Task: estimate the r²SCAN result for Ti2Pt2InBi (space group I-42d).
Answer: second-order elastic constant C11 193 GPa, second-order elastic constant C12 108 GPa, second-order elastic constant C13 106 GPa, second-order elastic constant C33 189 GPa, second-order elastic constant C44 54.9 GPa and second-order elastic constant C66 54.8 GPa

Task: estimate the r²SCAN result for Na2PdNpO6 (space group R-3).
Answer: E_above_hull 45 meV/atom, cohesive energy 4.74 eV per atom, crystallographic density D_x 6.60 g/cc and ΔH_f (incl. SOC) -2.012 eV per atom